Formula & Symmetry & Method & Result \\
\hline
CuNbO4 (copper niobium oxide) & Imma & r2SCAN meta-GGA & conventional cell volume (Z = 4) 315.1 Å³ \\
GdScO2 & R-3m & SCAN+rVV10 & unit-cell volume (hexagonal axes) 205.7 Å³; number of formula units Z 3 \\
TlGa2(BO3)3 & C2/c & r2SCAN+rVV10 & unit-cell volume (60 atoms) 565.8 Å³ \\
germanium (Ge) & P21/m & PET-OMat-S (machine-learned potential) & unit-cell volume 247.9 Å³; number of atoms in the cell 10; volume per atom 24.79 Å³ \\
NaIrTe2 (sodium iridium telluride) & P63/mmc & MS1 & unit cell volume 206.3 Å³; number of formula units Z 2 \\
InI & Cmcm & DFT (PBEsol) & cell volume (8 atoms) 277.2 Å³ \\
yttrium monoselenide (YSe) & P63mc & SCAN & cell volume (Z = 2) 127.1 Å³ \\
Ag1 O8 Rb1 S2 & P-1 & r2SCAN meta-GGA & conventional cell volume (Z = 1) 177.8 Å³ \\